Computed values

Within r²SCAN+rVV10, cubic Ge(100) grown on zinc-blende ZnTe(100) is found to have a work of separation of 0.97 J/m2, a minimum distance across the interface d_min of 2.37 Å and an interface dipole (ID) of 0.47 eV.

Within r²SCANh, MgZnO2 in P3m1, trigonal is found to have a mean atomic volume of 11.7 A^3/atom.

Within r²SCAN+U, Ba2YMn3O8 in P4/mmm, tetragonal is found to have a magnetization M of 0.00 μB/atom.

Within DFT-r2SCAN, Ba2RuO2Se2 in C2/m, monoclinic is found to have a C44 of 24.7 GPa, a C55 of 26.3 GPa, a C66 of 34.2 GPa, a C15 of 2.9 GPa, a C25 of 2.4 GPa and a C35 of 0.6 GPa.

the (100) Li8Ca surface in I4/mmm, tetragonal was studied in DFT-r2SCAN, where its vacuum work function equals 2.97 eV.

La2NiGa7 in P-4m2, tetragonal was studied in DFT-r2SCAN, where its R at λ = 450 nm equals 55 %, its R at λ = 550 nm equals 59 %, its R at λ = 633 nm equals 63 % and its R at λ = 650 nm equals 63 %.

Within DFT-r2SCAN, La2Ni3Ge5 in Ibam, orthorhombic is found to have a maximum ρλ over the transport axes of 39.4 ×10⁻¹⁶ Ω m².

Within r²SCAN+rVV10 shifted to the HSE06 gap, K2GeSe4 in P21/c, monoclinic is found to have a direct absorption onset at α = 1 μm⁻¹ of 2.79 eV, a calculated absorption onset energy minus bandgap of 0.07 eV, a direct absorption onset at α = 10 μm⁻¹ of 2.94 eV, a direct-transition absorption coefficient α(589 nm) of 0.00 per μm and a theoretical maximum power conversion efficiency of a 0.5 μm thick solar cell from direct absorption of 7.0 %.

Within DFT (LDA), LiLuNiSn in F-43m, cubic ((001) plane strained biaxially by +2%) is found to have a calculated bandgap of 0.40 eV.

Within r²SCAN with HSE06 band edges, substitutional S on the F site in LiAuF4 in C2/c, monoclinic (8f lattice site located at 0.11, 0.1, 0.68) is found to have a zero-phonon line for hole capture in charge state -1 of 3.12 eV, a Franck–Condon relaxation energy on hole trapping by the -1 charge state of 0.76 eV, an average phonon energy for hole capture in charge state -1 of 44 meV, a classical hole capture barrier (q = -1) of 1.81 eV, an emission maximum assuming radiative hole capture by a center of charge -1 of 2.35 eV and an emission FWHM at 300 K for hole capture in charge state -1 of 0.52 eV.

hexagonal AuSn(0001) grown on orthorhombic TiSi(001) was studied in r²SCAN+rVV10, where its minimum distance across the interface d_min equals 2.42 Å and its contact potential difference equals 0.788 eV.

Within DFT-PBEsol, BeCd2ZnSe4 in R3m (remark: doubtful) is found to have an average high-frequency dielectric constant of 7.375, a mean κ_lat (T = 300 K) of 3.474 W m⁻¹ K⁻¹, a basal-plane (⊥ c) lattice thermal conductivity at T = 300 K of 4.042 W m⁻¹ K⁻¹, a c-axis lattice thermal conductivity at 300 K of 2.337 W m⁻¹ K⁻¹, a mean phonon thermal conductivity κph at 300 K, excluding phonon-isotope scattering of 3.552 W m⁻¹ K⁻¹ and a n∞ (orientational average) of 2.716.

Within DFT-r2SCAN, Ca2Ni4Ge3As in P4mm, tetragonal is found to have a perceptual lightness L* of 68, an a* coordinate in CIELAB color space of 4, a CIELAB b* (+ yellow, − blue) of -8 and a chroma C* of 9.

Interstitial H in CaZnOS in P63mc, hexagonal was studied in DFT-HSE06, where its (-/+) transition level above the valence band equals 2.86 eV and its (-/+) transition level below the conduction band equals 1.18 eV.

Sc2Sn3Te6 in C2/m, monoclinic was studied in r²SCAN+rVV10, where its low-frequency dielectric constant equals 119.3.

Sb2MoO6 in Aea2, orthorhombic was studied in DFT-HSE06, where its calculated lowest direct band-gap energy E_dir equals 2.935 eV.